Calculated properties

Li₇CBr₃ [P6/mmm] by r2SCAN+rVV10 -> calculated E_g 0.80 eV
Ni₅Al₄Sn [P4/mmm] by phonons alone in r2SCAN, at 300 K -> electron λ_mfp (300 K, r2SCAN) 10.8 nm
Ta₂NbCN₂ [P3m1] by DFT (PBEsol) -> resistivity ρ at 300 K 18.9 μΩ·cm
PdPtIn [C2/m], (112̄) surface plane by DFT (r2SCAN) -> specific surface energy 1.22 J m-2